Compound & Symmetry & Case & Method & Remark & Result \\
\hline
Hf$_2$TaS$_3$Te$_3$ & Cm, monoclinic & nanosheet, 2 layers & rVV10 & - & cleavage energy E$_{cl}$ 0.40 J m-2 \\
PdC$_{10}$N$_2$H$_{10}$Cl$_2$ & P-1, triclinic & - & r2SCAN+rVV10 & - & number of electrons in occupied 2p states per N atom 3.5; normalized first moment of the occupied N 2p projected density of states about the VBM -5.37 eV; number of electrons in occupied 1s states per H atom 0.7; normalized first moment of the occupied H 1s projected density of states about the VBM -6.09 eV; number of electrons in occupied 4d states per Pd atom 8.7; normalized first moment of the occupied Pd 4d projected density of states about the VBM -1.51 eV \\
CaHfN$_2$ & P4/nmm, tetragonal & - & PBEsol & - & direction-averaged hole mass m$_h$ (harmonic mean) 0.578 mₑ; Voigt–Reuss–Hill shear modulus 27.94 GPa; modulus of elasticity (Hill average) 78.15 GPa; C$_{11}$ 146.3 GPa; C$_{12}$ 141.2 GPa \\
Ca$_6$GaSb$_2$ & P-62m, hexagonal & - & r2SCAN+rVV10 & - & density of states at the Fermi energy 0.27 per eV per atom \\
CaHf$_4$N$_6$ & Cmcm, orthorhombic & - & HSE06 & - & average volume per atom 12.7 Å3/atom \\
Ba$_3$Sr$_5$MnTi$_7$O$_{24}$ & Cm, monoclinic & - & r2SCAN+U & - & net spin moment 0.00 μB per atom \\
molybdenum sulfide selenide (MoSeS) & P-3m1, trigonal & V$_{S}$ & DD-RSH-CAM & - & (−/0) thermodynamic transition level above the valence band edge 0.84 eV; (−/0) thermodynamic transition level below the conduction band edge 0.44 eV \\
CsK2Ho(PO4)2 & P-3m1 & holes & r2SCAN+SOC & The holes are so heavy that they may hop rather than move in bands, which the calculation assumes & 900 K Seebeck coefficient when doped to 1e+18 carriers per cubic centimeter 867 uV/K; 900 K Seebeck coefficient when doped to 1e+19 carriers per cubic centimeter 669 uV/K; 900 K Seebeck coefficient when doped to 1e+20 carriers per cubic centimeter 470 uV/K; 900 K Seebeck coefficient when doped to 1e+21 carriers per cubic centimeter 271 uV/K \\
MgCd$_2$Zn$_3$S$_6$ & Cm, monoclinic & Zn$_{Cd}^{×}$ (site 1 of 2), 36-atom cell & evGW0@r2SCAN & - & calculated largest eigenvalue gap in the neighborhood of the Fermi level 3.233 eV; calculated energy gap between occupied and unoccupied states 3.233 eV \\
Sc(NH3)Cl3 & P-1 & holes & r2SCAN+SOC & - & maximum power factor per unit relaxation time (PF/τ) at room temperature 7.8 ×10¹⁰ W/(m K² s); maximum power factor per unit relaxation time (PF/τ) at 600 K 14 ×10¹⁰ W/(m K² s); maximum power factor per unit relaxation time (PF/τ) at 900 K 17 ×10¹⁰ W/(m K² s) \\
Y$_2$Au$_3$ZnAl$_4$ & P-4m2, tetragonal & - & r2SCAN & - & shear modulus of elasticity 40.9 GPa; modulus of elasticity 109 GPa; Poisson's ratio σ 0.33; density 8.15 g/cm³; bulk modulus 107 GPa; elastic anisotropy index Aᵁ 0.29 \\
Pm-3m AuZn(110) on Pmmn Cu3Sn(001) & - & - & r2SCAN+rVV10 & - & work of separation per unit area 1.93 J m-2; minimum interfacial distance 2.48 Å; Φ(AuZn) − Φ(Cu$_3$Sn) 0.35 eV \\
NaBeAs & P63/mmc & at 300 K & r2SCAN & - & frequency ω at which the normalized cumulative κ$_L$ reaches 50% 105 cm⁻¹; frequency ω at which the normalized cumulative κ$_L$ reaches 90% 216 cm⁻¹ \\
AgHg$_2$LuSe$_2$S$_2$ & Cm, monoclinic & - & HSE06 & - & electron band mass 0.13 mₑ \\
Co$_2$ZrSe$_3$ & C2/m, monoclinic & - & r2SCAN+rVV10 & - & average volume per atom 21.1 Å3/atom \\
BaAg$_4$Si$_2$ & Cmmm, orthorhombic & - & r2SCAN & - & C$_{11}$ 120 GPa; C$_{12}$ 65.0 GPa; C$_{13}$ 33.5 GPa; C$_{22}$ 107 GPa; C$_{23}$ 67.2 GPa; C$_{33}$ 123 GPa \\
YMoSe$_3$ & C2/m, monoclinic & - & r2SCAN & - & average volume per atom 22.0 Å3/atom \\
NiZn$_2$Si$_2$ & C2/m, monoclinic & - & r2SCAN & - & EFG tensor eigenvalue V$_{zz}$ for Ni 1.55 ×10²¹ V/m²; η of the EFG at Ni 0.91; Ni NQCC (absolute value) 6.06 MHz; highest nuclear quadrupole resonance frequency of nickel 3.42 MHz \\
Ta$_3$WS$_6$ & R3, rhombohedral & - & r2SCAN & doubtful: the average over energy may be far from the value at the Fermi level itself, and can even change the other way & DOS within ~0.2 eV of E$_F$ 0.512 states/eV per atom \\
UY$_{2}$K$_{2}$Te$_{6}$ & C2/m & - & r2SCAN+rVV10 & - & atomization energy per atom 4.32 eV per atom; density 5.04 g/cm³ \\
Dy$_2$ReO$_5$ & I4/m, tetragonal & - & r2SCAN & - & formation energy per atom -3.10 eV per atom \\
quartz (silica) & P3$_2$21, trigonal & nearest-neighbor S$_{O}$–V$_{Si}$ pair & HSE06 & - & net magnetic moment of the defect with charge +2 0 Bohr magnetons; net magnetic moment of the defect with charge 0 0 Bohr magnetons; net magnetic moment of the defect with charge -2 0 Bohr magnetons \\
magnesium sesquicarbide (Mg$_2$C$_3$) & C2/m, monoclinic & small electron polaron & r2SCAN & no self-trapped carrier was found & energy gain upon self-trapping 0.00 eV \\
Rb$_2$HfBr$_2$Cl$_4$ & I4/mmm, tetragonal & - & r2SCAN+rVV10 & - & electron band mass 1.70 mₑ \\